Computed values

| crystal | space group | functional | formation energy [eV/atom] |
|---|---|---|---|
| LaNiZn | C2/m, monoclinic | DFT (r2SCAN) | -0.4 |